At the MACE-MPA-0 (machine-learned potential) level, tetragonal SrMg$_{3}$La$_{2}$ [P4/mmm, #123] shows an elastic modulus C$_{44}$ of 27.68 GPa and a polycrystalline Poisson's ratio ν (Hill average) of 0.256.
At the PBEsol level, tetragonal Na$_{2}$ZnOTe [P4/mmm, #123] shows an elastic modulus C$_{44}$ of 42.95 GPa, a polycrystalline Poisson's ratio ν (Hill average) of 0.263, an aggregate compressional wave velocity V$_{P}$ of 4.175 km/s, a polycrystalline transverse sound velocity of 2.368 km/s and a θ$_{D}$ from the mean sound velocity of 299.3 K.
At the PET-MAD-S 1.6 (machine-learned potential) level, tetragonal BaTiPt [P4/nmm, #129] shows an elastic modulus C$_{44}$ of 20.53 GPa, a polycrystalline Poisson's ratio ν (Hill average) of 0.292, an aggregate compressional wave velocity V$_{P}$ of 2.880 km/s, a polycrystalline transverse sound velocity of 1.561 km/s and a θ$_{D}$ from the mean sound velocity of 173.6 K.
According to PET-OMAD-S (machine-learned potential), trigonal Ge$_{2}$MgS$_{2}$Te [P3m1, #156] has an elastic modulus C$_{44}$ of 17.10 GPa, a polycrystalline Poisson's ratio ν (Hill average) of 0.296, an aggregate compressional wave velocity V$_{P}$ of 4.089 km/s, a polycrystalline transverse sound velocity of 2.200 km/s and a θ$_{D}$ from the mean sound velocity of 263.5 K.
According to SevenNet-l3i5 (machine-learned potential), tetragonal KAgGaBO$_{4}$ [I-4, #82] has an elastic modulus C$_{44}$ of 50.32 GPa, a polycrystalline Poisson's ratio ν (Hill average) of 0.366, an aggregate compressional wave velocity V$_{P}$ of 5.665 km/s, a polycrystalline transverse sound velocity of 2.603 km/s and a θ$_{D}$ from the mean sound velocity of 377.6 K.
According to MACE-MPA-0 (machine-learned potential), rhombohedral Fe$_{3}$Pd$_{4}$ [R3, #146] has an elastic modulus C$_{44}$ of 44.54 GPa, a polycrystalline Poisson's ratio ν (Hill average) of 0.351, an aggregate compressional wave velocity V$_{P}$ of 4.858 km/s, a polycrystalline transverse sound velocity of 2.329 km/s and a θ$_{D}$ from the mean sound velocity of 321.1 K.
According to vdW-DF2, trigonal Al$_{2}$NP [P3m1, #156] has an elastic modulus C$_{44}$ of 54.13 GPa, a polycrystalline Poisson's ratio ν (Hill average) of 0.235, a Vickers hardness H$_{V}$ from an empirical formula of 9.097 GPa, an aggregate compressional wave velocity V$_{P}$ of 8.304 km/s, a polycrystalline transverse sound velocity of 4.886 km/s and a θ$_{D}$ from the mean sound velocity of 636.2 K.
According to PET-MAD-S 1.6+D3(BJ) (machine-learned potential), hexagonal La$_{2}$Te$_{2}$HF [P-6m2, #187] has an elastic modulus C$_{44}$ of 46.51 GPa, a polycrystalline Poisson's ratio ν (Hill average) of 0.240, an aggregate compressional wave velocity V$_{P}$ of 4.434 km/s, a polycrystalline transverse sound velocity of 2.593 km/s and a θ$_{D}$ from the mean sound velocity of 299.6 K.
At the r2SCAN level, trigonal BaMgO$_{2}$ [P3$_{1}$21, #152] shows an elastic modulus C$_{44}$ of 45.23 GPa, a polycrystalline Poisson's ratio ν (Hill average) of 0.288, an aggregate compressional wave velocity V$_{P}$ of 5.502 km/s, a polycrystalline transverse sound velocity of 3.004 km/s and a θ$_{D}$ from the mean sound velocity of 388.1 K.
According to SevenNet-l3i5 (machine-learned potential), rhombohedral CoGeO$_{3}$ (cobalt metagermanate) [R32, #155] has an elastic modulus C$_{44}$ of 57.21 GPa, a polycrystalline Poisson's ratio ν (Hill average) of 0.355, an aggregate compressional wave velocity V$_{P}$ of 6.713 km/s, a polycrystalline transverse sound velocity of 3.179 km/s and a θ$_{D}$ from the mean sound velocity of 492.5 K.
According to SevenNet-0 (machine-learned potential), trigonal TlGa$_{3}$Al$_{2}$Sb$_{6}$ [P3m1, #156] has an elastic modulus C$_{44}$ of 12.26 GPa, a polycrystalline Poisson's ratio ν (Hill average) of 0.357, an aggregate compressional wave velocity V$_{P}$ of 3.391 km/s, a polycrystalline transverse sound velocity of 1.601 km/s and a θ$_{D}$ from the mean sound velocity of 169.7 K.
According to MACE-MPA-0 (machine-learned potential), rhombohedral CoPdGeSi$_{3}$ [R3m, #160] (same cell size and shape as CoNiGeSi$_{3}$) has an elastic modulus C$_{44}$ of 17.60 GPa, a polycrystalline Poisson's ratio ν (Hill average) of 0.458, an aggregate compressional wave velocity V$_{P}$ of 6.164 km/s, a polycrystalline transverse sound velocity of 1.719 km/s and a θ$_{D}$ from the mean sound velocity of 243.6 K.